First-principles data

Compound & Symmetry & Case & Theory & Remark & γ$_{el}$ [mJ/(mol K²)] \\
\hline
FeWS₂Se₂ & #12 & - & PBEsol+DMFT & - & 41.202 \\
RuCuAl3 & I4mm & - & PBEsol+DMFT & - & 3.180 \\
Ni$_2$YLaGe$_4$ & Amm2 & - & PBEsol+DMFT & - & 9.128 \\
TaW2MoN4 & Pmm2 & - & PBEsol+DMFT & - & 8.256 \\
Cr$_2$YSi$_2$ & I4/mmm & +2% biaxial strain in the (001) plane, other dimensions held & PBEsol+DMFT & - & 78.35 \\
NiCo$_2$Rh & I4/mmm & - & PBEsol+DMFT & - & 42.28 \\
YMnAl3 & Pm-3m & - & PBEsol+DMFT & - & 4.960 \\
CuFe2Se4 & C2/m & - & PBEsol+DMFT & - & 114.94 \\
Cr$_2$LaSi$_2$C & P4/mmm & -1% uniaxial strain along [001] & PBEsol+DMFT & - & 18.912 \\
HfTi2Te6 & P-31m & sheet, 1 layer & PBEsol+DMFT & - & 12.762 \\
Cu$_2$Pd$_3$Ni$_3$Pt$_4$ & I4/mmm & - & PBEsol+DMFT & - & 62.63 \\
VMo2 & C2/m & (001) surface, 8.7 Å film & PBEsol+DMFT & - & 7.053 \\
NiGe$_2$ (nickel digermanide) & Pnnm & - & PBEsol+DMFT & - & 2.835 \\
A15 AuV$_3$ & - & -1% uniaxial strain along [110] & PBEsol+DMFT & - & 38.028 \\
V$_2$Ru$_2$CN$_3$ & Cmmm & - & PBEsol+DMFT & - & 11.072 \\
ZnNiSb2 & P-3m1 & - & PBEsol+DMFT & - & 4.172 \\
Al$_4$Co$_3$Pt & P4/mmm & - & PBEsol+DMFT & - & 7.184 \\
Cr3Si & Pm-3n & -2.4% biaxial strain in the (001) plane & PBEsol+DMFT & - & 7.300 \\
Al$_6$Ga$_2$Rh & P-62m & - & PBEsol+DMFT & - & 5.031 \\
ZnCoTiSc & P4mm & - & PBEsol+DMFT & - & 12.736 \\
FeIr7 & Fm-3m & at 15 GPa & PBEsol+DMFT & not the ground state & 23.896 \\
VCoGe2 & P4/nmm & - & PBEsol+DMFT & - & 10.200 \\
Fe$_4$Sr$_2$GeP$_3$ & Amm2 & - & PBEsol+DMFT & - & 17.45 \\
Mn (elemental manganese) & P6$_3$/mmc & (0001) facet, 9.9 Å film & PBEsol+DMFT & - & 4.153 \\